Calculations on In3AlAsSb3 (#6) with HSE06 yield a conventional cell volume of 254.1 Å³ and a number of formula units Z of 1. Calculations on SrCa3Sn4O12 (#6) with r2SCAN yield a conventional cell volume (20 atoms) of 252.2 Å³. Calculations on TmLa2O4I (#123) with PBEsol yield a conventional cell volume (8 atoms) of 152.5 Å³. With r2SCAN, we obtain for Sc5Mg2Pd2Au (#127) a conventional cell volume (20 atoms) of 428.2 Å³. With PBEsol, we obtain for RuCoNiSi6 (#107) a conventional cell volume of 240.5 Å³ and a number of atoms in the cell of 18. Calculations on InGa5BP7 (#160) with PBEsol yield a conventional cell volume (hexagonal axes) of 822.2 Å³, a number of atoms in the cell of 42 and a volume per atom of 19.58 Å³. Calculations on AlCu (#194) with PBE yield a conventional cell volume of 62.44 Å³ and a number of atoms in the cell of 4. With r2SCAN, we obtain for CaAgAs (#194) a conventional cell volume of 134.3 Å³, a number of formula units Z of 2 and a volume per atom of 22.38 Å³. With r2SCAN+U, we obtain for Mn5V4O12 (C2/c) a conventional cell volume of 947.5 Å³, a number of atoms in the cell of 84 and a volume per atom of 11.28 Å³. Calculations on MgTlO6Cl (#149) with PBEsol yield a conventional cell volume of 98.50 Å³ and a number of formula units Z of 1. Calculations on Cs2BaCl4 (#139) with PBEsol+D3(BJ) yield a conventional cell volume (Z = 2) of 576.1 Å³. With PBE, we obtain for ZrGeO4 (#31) a conventional cell volume of 137.0 Å³ and a number of atoms in the cell of 12. With HSE06, we obtain for Zn2SnGeO6 (#146) a conventional cell volume (hexagonal axes) of 319.1 Å³ and a number of formula units Z of 3. With PBEsol, we obtain for RuGe (#12) a conventional cell volume of 240.5 Å³, a number of formula units Z of 8 and a volume per atom of 15.03 Å³. Calculations on Y4CuAt5 (#12) with r2SCAN+rVV10 yield a conventional cell volume (Z = 2) of 702.0 Å³. With PET-OMAD-S (machine-learned potential), we obtain for CdZnSe2 (P3m1) a conventional cell volume of 100.8 Å³ and a number of formula units Z of 1. Calculations on IrRh (P-3m1) with MACE-MPA-0 (machine-learned potential) yield a conventional cell volume (8 atoms) of 114.1 Å³. With r2SCAN, we obtain for Mg3Cd3Se4Te2 (#156) a conventional cell volume of 356.2 Å³ and a number of atoms in the cell of 12. Calculations on Cs4PrAc3S8 (#166) with r2SCAN+rVV10 yield a conventional cell volume (hexagonal axes, Z = 3) of 1623 Å³. Calculations on MgZnSiAl2 (#107) with r2SCAN+SOC yield a conventional cell volume of 176.2 Å³ and a number of formula units Z of 2. Calculations on ZrMo6S8 (R-3) with r2SCAN yield a conventional cell volume (hexagonal axes, 45 atoms) of 786.1 Å³. Calculations on Y2PdSn (Amm2) with PBEsol yield a conventional cell volume (8 atoms) of 194.1 Å³ and a volume per atom of 24.26 Å³. With r2SCAN+rVV10, we obtain for Li5Al6H4 (R-3m) a conventional cell volume (hexagonal axes, Z = 3) of 528.8 Å³. With PET-MAD-S 1.6 (machine-learned potential), we obtain for InGaAl2N4 (#156) a conventional cell volume of 95.24 Å³ and a number of formula units Z of 1.